PET-OMAD-S (machine-learned potential) gives layered LiRhO2 (R-3m) a Voigt–Reuss–Hill shear modulus of 48.28 GPa, an aggregate Young's modulus Y (VRH) of 127.8 GPa, a frequency of the highest optical mode at Γ in the computed cell of 528.3 cm^-1, a VRH Poisson's ratio of 0.324, an aggregate compressional wave velocity V_P of 5.413 km s⁻¹ and a shear sound speed (polycrystalline) of 2.763 km s⁻¹.
r²SCAN predicts that K3Mn2NiP3 (P4/nmm) has a magnetic moment per atom of 0.00 μB per atom.
r²SCAN gives Ba2NiO3 (Immm) an E_f of -2.25 eV/atom.
PBEsol gives calcite (CCaO3) a B_0 of 81 GPa. Measurements on it find a bulk modulus of 76.8 GPa (calcite, isotropic polycrystal average).